| formula | symmetry | case | method | result |
|---|---|---|---|---|
| Ba5Si2N6 | P2_12_12_1, No. 19 | Ba vacancy (V_Ba), 4a position, fractional coordinates 0.17, 0.74, 0.23, equilibrated with the crystal's decomposition phases | r2SCAN with HSE06 band edges | defect formation energy at mid-gap 2.19 eV |
| AuSn2Sb | R-3m | +2% biaxial strain in the (0001) plane | r²SCAN | lowest optical-branch frequency at the BZ center (negative for an imaginary mode) 63.36 cm-1 |
| monoclinic cobalt diantimonide | P2_1/c, No. 14 | conduction electrons | HSE06 with spin–orbit coupling | thermoelectric power (TEP) at 600 K with doping of 1e+18 per cubic centimetre 6 μV K⁻¹; thermoelectric power (TEP) at 600 K with doping of 1e+19 per cubic centimetre 5 μV K⁻¹; thermoelectric power (TEP) at 600 K with doping of 1e+20 per cubic centimetre -7 μV K⁻¹; thermoelectric power (TEP) at 600 K with doping of 1e+21 per cubic centimetre -68 μV K⁻¹ |
| LuLiSiCO6 | R3, No. 146 | - | LDA | average electron effective mass 1.14 m0 |
| PdAg2F4 | I4/mmm, No. 139 | - | r²SCAN | specific heat capacity at constant volume c_V (T = 298 K) 0.394 J/(g K) |
| Rb2GeTeS2 | C2/m, No. 12 | - | r2SCAN+rVV10 | Bader partial charge averaged over Rb sites 0.82 e; Bader partial charge averaged over Ge sites 1.13 e; Bader partial charge averaged over Te sites -0.74 e; Bader partial charge averaged over S sites -1.01 e |
| epsilon-nickel nitride | - | neutral N self-interstitial (N_i), N-rich limit, 24-atom supercell | PBEsol | formation enthalpy 1.57 eV |
| Al5GaNi6 | Cmmm, No. 65 | - | r²SCAN | abs. cross section per particle volume (small sphere in water, 400–700 nm) 19 μm²/μm³; abs. cross section per particle volume (small sphere in water, 700–1350 nm) 10 μm²/μm³ |